Simulation summary

We ran r²SCAN on Co2Ca4SrN4 (space group P4/ncc) and found that its nearest-neighbour Co–N distance is 1.79 Å, its nearest-neighbour Ca–N distance is 2.42 Å and its nearest-neighbour Sr–N distance is 2.75 Å. We ran r2SCAN+rVV10 on CsLiTiCl6 (space group P312) and found that its nearest-neighbour Ti–Cl distance is 2.35 Å, its nearest-neighbour Li–Cl distance is 2.52 Å and its nearest-neighbour Cs–Cl distance is 3.42 Å. We ran r²SCAN on TiRh4Al3 (space group P4/mmm) and found that its nearest-neighbour Rh–Al distance is 2.59 Å and its nearest-neighbour Ti–Rh distance is 2.62 Å. We ran r²SCAN on AlCaSi (space group P63/mmc) and found that its nearest-neighbour Al–Si distance is 2.46 Å, its nearest-neighbour Ca–Al distance is 3.08 Å and its nearest-neighbour Ca–Si distance is 3.15 Å.